DFT results

ZnPtO3 in R-3, electrons by r²SCAN + spin-orbit coupling -> Seebeck coefficient at 300 K (doping 1e+18 per cm³) -677 μV/K, Seebeck coefficient at 300 K (doping 1e+19 per cm³) -478 μV/K, Seebeck coefficient at 300 K (doping 1e+20 per cm³) -282 μV/K, Seebeck coefficient at 300 K (doping 1e+21 per cm³) -103 μV/K
Y<sub>11</sub>Nb<sub>3</sub>O<sub>24</sub> in P1, valence-band holes by HSE06 + spin-orbit coupling (remark: The holes are so heavy that they may hop rather than move in bands, which the calculation assumes) -> Seebeck coefficient at 300 K (doping 1e+18 per cm³) 738 μV/K, Seebeck coefficient at 300 K (doping 1e+19 per cm³) 540 μV/K, Seebeck coefficient at 300 K (doping 1e+20 per cm³) 341 μV/K, Seebeck coefficient at 300 K (doping 1e+21 per cm³) 139 μV/K
CuIn<sub>2</sub>AsS<sub>2</sub> in I-4m2, valence-band holes by r²SCAN + spin-orbit coupling (remark: The undoped crystal's own electrons and holes change the coefficient by 10 μV/K or more up to 10¹⁹ per cm³ at 300 K, up to 10²⁰ at 600 K and up to 10²⁰ at 900 K, and the second set's often at heavier doping and lower temperature too. Those values, of which some even have their sign reversed, hang on the overlap, and on giving electrons and holes the same relaxation time. r2SCAN can close a real gap) -> Seebeck coefficient at 300 K (doping 1e+20 per cm³) 166 μV/K, Seebeck coefficient at 300 K (doping 1e+21 per cm³) 80 μV/K
Ca<sub>2</sub>Ge<sub>7</sub>O<sub>16</sub> in P-4b2, valence-band holes by HSE06 + spin-orbit coupling (remark: The holes are so heavy that they may hop rather than move in bands, which the calculation assumes) -> Seebeck coefficient at 300 K (doping 1e+18 per cm³) 752 μV/K, Seebeck coefficient at 300 K (doping 1e+19 per cm³) 554 μV/K, Seebeck coefficient at 300 K (doping 1e+20 per cm³) 356 μV/K, Seebeck coefficient at 300 K (doping 1e+21 per cm³) 166 μV/K
Rb2(H3PO4)(SeO4) in Pc, holes by HSE06 + spin-orbit coupling (remark: The holes are so heavy that they may hop rather than move in bands, which the calculation assumes) -> Seebeck coefficient at 300 K (doping 1e+18 per cm³) 736 μV/K, Seebeck coefficient at 300 K (doping 1e+19 per cm³) 538 μV/K, Seebeck coefficient at 300 K (doping 1e+20 per cm³) 339 μV/K, Seebeck coefficient at 300 K (doping 1e+21 per cm³) 141 μV/K
Rb<sub>3</sub>Er(PO<sub>4</sub>)<sub>2</sub> in P-3m1, n-type conduction by r²SCAN + spin-orbit coupling -> Seebeck coefficient at 300 K (doping 1e+18 per cm³) -393 μV/K, Seebeck coefficient at 300 K (doping 1e+19 per cm³) -203 μV/K, Seebeck coefficient at 300 K (doping 1e+20 per cm³) -63 μV/K
NbSbO<sub>4</sub> in Pnna, valence-band holes by r²SCAN + spin-orbit coupling -> Seebeck coefficient at 300 K (doping 1e+18 per cm³) 686 μV/K, Seebeck coefficient at 300 K (doping 1e+19 per cm³) 487 μV/K, Seebeck coefficient at 300 K (doping 1e+20 per cm³) 290 μV/K, Seebeck coefficient at 300 K (doping 1e+21 per cm³) 99 μV/K
CaNb2O3(PO4)2 in C2/c, holes by r²SCAN + spin-orbit coupling (remark: The holes are so heavy that they may hop rather than move in bands, which the calculation assumes) -> Seebeck coefficient at 300 K (doping 1e+18 per cm³) 662 μV/K, Seebeck coefficient at 300 K (doping 1e+19 per cm³) 464 μV/K, Seebeck coefficient at 300 K (doping 1e+20 per cm³) 268 μV/K, Seebeck coefficient at 300 K (doping 1e+21 per cm³) 90 μV/K
potassium pentasulfide in P2<sub>1</sub>2<sub>1</sub>2<sub>1</sub>, valence-band holes by r²SCAN + spin-orbit coupling -> Seebeck coefficient at 300 K (doping 1e+18 per cm³) 656 μV/K, Seebeck coefficient at 300 K (doping 1e+19 per cm³) 457 μV/K, Seebeck coefficient at 300 K (doping 1e+20 per cm³) 260 μV/K, Seebeck coefficient at 300 K (doping 1e+21 per cm³) 77 μV/K
BaGaNbO5 in C2/c, holes by r²SCAN + spin-orbit coupling -> Seebeck coefficient at 300 K (doping 1e+18 per cm³) 710 μV/K, Seebeck coefficient at 300 K (doping 1e+19 per cm³) 512 μV/K, Seebeck coefficient at 300 K (doping 1e+20 per cm³) 315 μV/K, Seebeck coefficient at 300 K (doping 1e+21 per cm³) 127 μV/K
CdZn<sub>3</sub>Te<sub>4</sub> in P-43m, n-type conduction by r²SCAN + spin-orbit coupling -> Seebeck coefficient at 300 K (doping 1e+18 per cm³) -218 μV/K, Seebeck coefficient at 300 K (doping 1e+19 per cm³) -74 μV/K, Seebeck coefficient at 300 K (doping 1e+20 per cm³) -26 μV/K
Te<sub>2</sub>SO<sub>7</sub> in Pmn2<sub>1</sub>, valence-band holes by r²SCAN + spin-orbit coupling -> Seebeck coefficient at 300 K (doping 1e+18 per cm³) 643 μV/K, Seebeck coefficient at 300 K (doping 1e+19 per cm³) 445 μV/K, Seebeck coefficient at 300 K (doping 1e+20 per cm³) 255 μV/K, Seebeck coefficient at 300 K (doping 1e+21 per cm³) 93 μV/K
PbZnF<sub>6</sub> in R-3, valence-band holes by r²SCAN + spin-orbit coupling -> Seebeck coefficient at 300 K (doping 1e+18 per cm³) 776 μV/K, Seebeck coefficient at 300 K (doping 1e+19 per cm³) 578 μV/K, Seebeck coefficient at 300 K (doping 1e+20 per cm³) 379 μV/K, Seebeck coefficient at 300 K (doping 1e+21 per cm³) 182 μV/K
LaY<sub>3</sub>O<sub>6</sub> in Ia-3, n-type conduction by r²SCAN + spin-orbit coupling -> Seebeck coefficient at 300 K (doping 1e+18 per cm³) -425 μV/K, Seebeck coefficient at 300 K (doping 1e+19 per cm³) -236 μV/K, Seebeck coefficient at 300 K (doping 1e+20 per cm³) -109 μV/K, Seebeck coefficient at 300 K (doping 1e+21 per cm³) -57 μV/K
C8H8O4Zn in P-1, holes by HSE06 + spin-orbit coupling (remark: The holes are so heavy that they may hop rather than move in bands, which the calculation assumes) -> Seebeck coefficient at 300 K (doping 1e+18 per cm³) 717 μV/K, Seebeck coefficient at 300 K (doping 1e+19 per cm³) 518 μV/K, Seebeck coefficient at 300 K (doping 1e+20 per cm³) 320 μV/K, Seebeck coefficient at 300 K (doping 1e+21 per cm³) 119 μV/K
ZnAlON in Pca2<sub>1</sub>, valence-band holes by r²SCAN + spin-orbit coupling -> Seebeck coefficient at 300 K (doping 1e+18 per cm³) 588 μV/K, Seebeck coefficient at 300 K (doping 1e+19 per cm³) 390 μV/K, Seebeck coefficient at 300 K (doping 1e+20 per cm³) 204 μV/K, Seebeck coefficient at 300 K (doping 1e+21 per cm³) 85 μV/K
calcium phosphide in C2/m, valence-band holes by r²SCAN + spin-orbit coupling -> Seebeck coefficient at 300 K (doping 1e+18 per cm³) 616 μV/K, Seebeck coefficient at 300 K (doping 1e+19 per cm³) 418 μV/K, Seebeck coefficient at 300 K (doping 1e+20 per cm³) 223 μV/K
normal spinel magnesium orthostannate, valence-band holes by HSE06 + spin-orbit coupling -> Seebeck coefficient at 300 K (doping 1e+18 per cm³) 724 μV/K, Seebeck coefficient at 300 K (doping 1e+19 per cm³) 526 μV/K, Seebeck coefficient at 300 K (doping 1e+20 per cm³) 330 μV/K, Seebeck coefficient at 300 K (doping 1e+21 per cm³) 149 μV/K
BaH<sub>2</sub>SiP<sub>4</sub>O<sub>14</sub> in P-1, n-type conduction by HSE06 + spin-orbit coupling -> Seebeck coefficient at 300 K (doping 1e+18 per cm³) -414 μV/K, Seebeck coefficient at 300 K (doping 1e+19 per cm³) -222 μV/K, Seebeck coefficient at 300 K (doping 1e+20 per cm³) -74 μV/K
Sc<sub>2</sub>Ir<sub>5</sub>SiB<sub>2</sub> in P4/mbm, valence-band holes by r²SCAN + spin-orbit coupling (remark: The undoped crystal's own electrons and holes change the coefficient by 10 μV/K or more up to 10²¹ per cm³ at 300 K, up to 10²¹ at 600 K and up to 10²¹ at 900 K, and the second set's often at heavier doping and lower temperature too. Those values, of which some even have their sign reversed, hang on the overlap, and on giving electrons and holes the same relaxation time. r2SCAN can close a real gap. HSE06 gives these bands no gap) -> Seebeck coefficient at 300 K (doping 1e+18 per cm³) -20 μV/K, Seebeck coefficient at 300 K (doping 1e+19 per cm³) -20 μV/K, Seebeck coefficient at 300 K (doping 1e+20 per cm³) -21 μV/K, Seebeck coefficient at 300 K (doping 1e+21 per cm³) -29 μV/K
Ba<sub>2</sub>MgF<sub>6</sub> in I4/mmm, valence-band holes by HSE06 + spin-orbit coupling (remark: The holes are so heavy that they may hop rather than move in bands, which the calculation assumes) -> Seebeck coefficient at 300 K (doping 1e+18 per cm³) 804 μV/K, Seebeck coefficient at 300 K (doping 1e+19 per cm³) 606 μV/K, Seebeck coefficient at 300 K (doping 1e+20 per cm³) 409 μV/K, Seebeck coefficient at 300 K (doping 1e+21 per cm³) 219 μV/K
carbon in Fd-3m, n-type conduction by HSE06 + spin-orbit coupling -> Seebeck coefficient at 300 K (doping 1e+18 per cm³) -553 μV/K, Seebeck coefficient at 300 K (doping 1e+19 per cm³) -356 μV/K, Seebeck coefficient at 300 K (doping 1e+20 per cm³) -170 μV/K, Seebeck coefficient at 300 K (doping 1e+21 per cm³) -47 μV/K
BaMgSi in Pnma, valence-band holes by HSE06 + spin-orbit coupling -> Seebeck coefficient at 300 K (doping 1e+18 per cm³) 545 μV/K, Seebeck coefficient at 300 K (doping 1e+19 per cm³) 349 μV/K, Seebeck coefficient at 300 K (doping 1e+20 per cm³) 158 μV/K, Seebeck coefficient at 300 K (doping 1e+21 per cm³) 37 μV/K
BaYCuSeS2 in Cmcm, electrons by HSE06 + spin-orbit coupling -> Seebeck coefficient at 300 K (doping 1e+18 per cm³) -437 μV/K, Seebeck coefficient at 300 K (doping 1e+19 per cm³) -244 μV/K, Seebeck coefficient at 300 K (doping 1e+20 per cm³) -86 μV/K